Computed values

| crystal | symmetry | method | result |
|---|---|---|---|
| scandium zirconium mercury nitride ScZr2HgN | P4/mmm | SG4 | volume of the unit cell 86.83 Å³; number of atoms in the cell 5; volume per atom 17.37 Å³ |
| inverse perovskite Ca3PbO | - | revPBE+D3(BJ) | volume of the unit cell (5 atoms) 110.5 Å³; volume per atom 22.09 Å³ |
| Ba2SrCaTi4O12 | I4/mmm | rigid-ion Morse (force field) | volume of the unit cell 491.3 Å³; number of formula units Z 2 |
| Sc3Se2S | Immm | LDA | volume of the unit cell (Z = 2) 222.2 Å³; volume per atom 18.52 Å³ |
| lithium strontium iridium oxide LiSr7Ir16O48 | P31m | r2SCAN | volume of the unit cell 1004 Å³; number of formula units Z 1; volume per atom 13.95 Å³ |
| Zr2CrPt intermetallic | Cmmm | r2SCAN | volume of the unit cell 142.4 Å³; number of formula units Z 2 |
| In2Ga2Se3Te | Pm | rev-vdW-DF2 | volume of the unit cell 230.6 Å³; number of formula units Z 1 |
| holmium rhodium arsenide Ho2Rh12As7 | P-3 | r2SCAN | volume of the unit cell 328.9 Å³; number of atoms in the cell 21; volume per atom 15.66 Å³ |
| Pt4AgTi5 intermetallic | Pmmm | MACE-MPA-0 (machine-learned potential) | volume of the unit cell (10 atoms) 159.0 Å³ |
| C22H12S2 | P21 | rVV10 | volume of the unit cell (72 atoms) 741.2 Å³ |
| PbPo | Fm-3m | PET-MAD-S 1.6 (machine-learned potential) | volume of the unit cell 296.3 Å³; number of atoms in the cell 8; volume per atom 37.03 Å³ |
| tantalum vanadium oxide Ta3VO10 | P1 | r2SCAN | volume of the unit cell (Z = 1) 161.6 Å³ |
| tungsten iridium boride WIrB4 | P-6m2 | r2SCAN | volume of the unit cell (Z = 1) 56.22 Å³; volume per atom 9.370 Å³ |
| rubidium gold copper selenide Rb2AuCuSe2 | C2/m | SG4 | volume of the unit cell (12 atoms) 409.5 Å³; volume per atom 34.12 Å³ |
| strontium calcium tin telluride Sr2CaSnTe4 | P2/m | r²SCAN+rVV10 | volume of the unit cell (Z = 1) 277.4 Å³ |
| ScHfZr2Ti4 intermetallic | Amm2 | r2SCAN | volume of the unit cell (16 atoms) 324.2 Å³ |
| Nb4B2SnGe | P-6m2 | PBEsol | volume of the unit cell 122.7 Å³; number of formula units Z 1 |
| BaGe2S5 | P31m | r²SCANh | volume of the unit cell (8 atoms) 198.6 Å³ |
| Ni2OSI2 | Pmm2 | optB88-vdW | volume of the unit cell (6 atoms) 126.2 Å³ |
| VSnS4 | C2/m | LDA | volume of the unit cell (12 atoms) 223.3 Å³ |
| Ti3NiAgAl | I4/mmm | MACE-MPA-0 (machine-learned potential) | volume of the unit cell 373.9 Å³; number of atoms in the cell 24 |
| Y2Ru2O7 pyrochlore | - | r2SCAN | volume of the unit cell 1045 Å³; number of atoms in the cell 88; volume per atom 11.88 Å³ |
| BaInAgSSe2 | Cmcm | MACE-MPA-0 (machine-learned potential) | volume of the unit cell 624.6 Å³; number of atoms in the cell 24 |
| aluminum niobium carbide AlNbC2 | R-3m | PET-OMat-S (machine-learned potential) | volume of the unit cell (hexagonal axes, Z = 3) 128.1 Å³ |